Calculated properties

When Ga4Al2PSb5 (space group #146) is calculated with PET-OMat-S (machine-learned potential), the unit cell volume (hexagonal axes, Z = 3) is 1024 Å³.

We ran PBEsol on Mg2Hg4Se5S (space group #8) (remark: doubtful: it relaxed to a cell whose proportions differ from the given one's by over 8%) and found that its unit cell volume (24 atoms) is 653.8 Å³.